YPd2Ge2 [I4/mmm] by PET-OMat-S (machine-learned potential) -> lowest optical phonon at the zone centre (negative if imaginary) 81.38 cm⁻¹
tetragonal Ag2Sr2SeTeF2 [P4mm, tetragonal] by HSE06 -> lowest optical phonon at the zone centre (negative if imaginary) 49.87 cm⁻¹
orthorhombic In2Ir2B [Immm, orthorhombic], at 3 GPa by HSE06 -> lowest optical phonon at the zone centre (negative if imaginary) 83.39 cm⁻¹
tetragonal Zn4Co3Rh [P4/mmm, tetragonal] by PBEsol -> lowest optical phonon at the zone centre (negative if imaginary) 26.06 cm⁻¹
rhombohedral Fe3Ti2P2 [R3m, rhombohedral] by r2SCAN -> lowest optical phonon at the zone centre (negative if imaginary) 195.7 cm⁻¹
trigonal SnHf2Se6 [P-3m1, trigonal], under biaxial strain of +1% in the (0001) plane by rVV10 -> lowest optical phonon at the zone centre (negative if imaginary) 17.48 cm⁻¹
tetragonal AuTiZr2 [P4/mmm, tetragonal] by AM05 -> lowest optical phonon at the zone centre (negative if imaginary) 92.30 cm⁻¹
monoclinic Ca2Si3 [C2/m, monoclinic] by PBEsol -> lowest optical phonon at the zone centre (negative if imaginary) -93.75 cm⁻¹
trigonal Mo3S3Se2Te [P3m1, trigonal], uniaxial [1-100] strain of -0.8% by PET-OMAD-S+D3(BJ) (machine-learned potential) -> lowest optical phonon at the zone centre (negative if imaginary) 28.61 cm⁻¹
rhombohedral AlCuTe2 [R3m, rhombohedral] by r2SCAN -> lowest optical phonon at the zone centre (negative if imaginary) 42.90 cm⁻¹
orthorhombic PbSi3CGe3 [Amm2, orthorhombic], at the lattice parameters of SnSi3CGe3 by PET-OMAD-S (machine-learned potential) -> lowest optical phonon at the zone centre (negative if imaginary) 41.23 cm⁻¹
tetragonal Ca2SrBaP2O [I4mm, tetragonal] by PBEsol -> lowest optical phonon at the zone centre (negative if imaginary) 80.33 cm⁻¹
orthorhombic Al3Ag4 [Immm, orthorhombic], under biaxial strain of +2% in the (001) plane by PET-MAD-S 1.6 (machine-learned potential) -> lowest optical phonon at the zone centre (negative if imaginary) 38.82 cm⁻¹
δ-Al3Pd2 [P-3m1, trigonal], under biaxial strain of +1% in the (11-20) plane by PET-OMat-S (machine-learned potential) -> lowest optical phonon at the zone centre (negative if imaginary) 130.9 cm⁻¹
orthorhombic Sc4AsSe3 [Cmmm, orthorhombic], under biaxial strain of +3% in the (001) plane by r2SCAN -> lowest optical phonon at the zone centre (negative if imaginary) 87.23 cm⁻¹
tetragonal AgLa5 [P4/mmm, tetragonal] by r2SCAN -> lowest optical phonon at the zone centre (negative if imaginary) 36.15 cm⁻¹
rhombohedral ordered YSc0.5In0.5N2 [R3m, rhombohedral] by PET-OMAD-S (machine-learned potential) -> lowest optical phonon at the zone centre (negative if imaginary) 93.11 cm⁻¹
orthorhombic ordered Ta0.5Nb0.5P [Pmm2, orthorhombic] by PET-MAD-S 1.6 (machine-learned potential) -> lowest optical phonon at the zone centre (negative if imaginary) 73.67 cm⁻¹
α-As2Te3, uniaxial [001] strain of -3% by rVV10 -> lowest optical phonon at the zone centre (negative if imaginary) 41.82 cm⁻¹
Nb2O2IBr3 [P1], +3% uniaxial strain along [010], other dimensions held by HSE06+D3(BJ) -> lowest optical phonon at the zone centre (negative if imaginary) 64.91 cm⁻¹
tetragonal Al4InCuY [P4/mmm, tetragonal] by SevenNet-l3i5 (machine-learned potential) -> lowest optical phonon at the zone centre (negative if imaginary) 19.37 cm⁻¹
hexagonal BiIn2Ni3 [P-6m2, hexagonal] by SevenNet-0 (machine-learned potential) -> lowest optical phonon at the zone centre (negative if imaginary) 60.70 cm⁻¹
CH5NO2 [Pc], at 3 GPa by HSE06+D3(BJ) -> lowest optical phonon at the zone centre (negative if imaginary) 56.69 cm⁻¹
trigonal Ba3P2O2Se6 [P-3m1, trigonal], under biaxial strain of +1.5% in the (0001) plane by r2SCAN -> lowest optical phonon at the zone centre (negative if imaginary) -36.00 cm⁻¹, mean electronic relative permittivity 4.504, long-wavelength refractive index (mean over directions) 2.122